{"compound": "orthorhombic Al₂CaSiN₄", "space_group": "Pmn2₁, No. 31", "method": "r2SCAN", "specific heat at constant volume at 298 K [J g⁻¹ K⁻¹]": 0.706}
{"compound": "monoclinic AlScY₂O₆", "space_group": "P2₁/c, No. 14", "method": "r2SCAN", "specific heat at constant volume at 298 K [J g⁻¹ K⁻¹]": 0.545}
{"compound": "cubic K₃AsS₃ (potassium thioarsenite)", "space_group": "P2₁3, No. 198", "method": "r²SCAN+rVV10", "specific heat at constant volume at 298 K [J g⁻¹ K⁻¹]": 0.570}
{"compound": "orthorhombic yttrium cobaltite", "method": "r²SCAN+U", "specific heat at constant volume at 298 K [J g⁻¹ K⁻¹]": 0.473}
{"compound": "tetragonal Ni₄Ti₃Sb₄", "space_group": "I4̄2m, No. 121", "method": "r2SCAN", "specific heat at constant volume at 298 K [J g⁻¹ K⁻¹]": 0.292}
{"compound": "AlOF", "space_group": "Pnma", "method": "r2SCAN", "specific heat at constant volume at 298 K [J g⁻¹ K⁻¹]": 0.823}
{"compound": "monoclinic PbN₃Cl", "space_group": "P2₁/m, No. 11", "method": "r2SCAN", "specific heat at constant volume at 298 K [J g⁻¹ K⁻¹]": 0.337}
{"compound": "tetragonal Bi₂PtRuZr₂", "space_group": "I4̄2d, No. 122", "method": "r2SCAN", "specific heat at constant volume at 298 K [J g⁻¹ K⁻¹]": 0.160}
{"compound": "monoclinic Bi₄O₉B₂", "space_group": "P2₁/c, No. 14", "method": "r2SCAN", "specific heat at constant volume at 298 K [J g⁻¹ K⁻¹]": 0.275}
{"compound": "triclinic Ba₂B₂O₅ (barium pyroborate)", "space_group": "P1̄, No. 2", "method": "r2SCAN", "specific heat at constant volume at 298 K [J g⁻¹ K⁻¹]": 0.404}
{"compound": "orthorhombic Ru₂Si₃ (ruthenium sesquisilicide)", "space_group": "Pbcn, No. 60", "method": "r2SCAN", "specific heat at constant volume at 298 K [J g⁻¹ K⁻¹]": 0.370}
{"compound": "monoclinic FeF₄ (iron tetrafluoride)", "space_group": "P2₁/c, No. 14", "method": "r²SCAN+U+rVV10", "specific heat at constant volume at 298 K [J g⁻¹ K⁻¹]": 0.759}